First-principles data

Calculations on Sn5SSeTe3 (Cm) with DFT (PBEsol) yield a conventional cell volume of 568.4 Å³ and a number of formula units Z of 2.